Computed values

Calculations on ScCrI6 [P-31m] with r2SCAN+U+rVV10 yield a largest spin moment within a sphere of 3.18 μB.